First-principles data

G0W0 from HSE06 predicts that KI (Fm-3m) (on the r2SCAN+rVV10 structure) has a calculated least direct gap of 6.76 eV. Experimentally, it has a band gap of 6.0 eV (rocksalt). hybrid DFT (HSE06) predicts that ordered CsNa₀.₅Li₀.₅Te (No. 115) has a calculated least direct gap of 3.12 eV, a calculated band gap with spin-orbit coupling of 2.75 eV and a calculated least direct gap with spin-orbit coupling of 2.86 eV. hybrid DFT (HSE06) gives GdCuO₂ (No. 166) a calculated least direct gap of 3.99 eV. DFT (r2SCAN) predicts that K₂Cd(O₂)(SeO₄)₂ (No. 2) has a calculated least direct gap of 2.48 eV.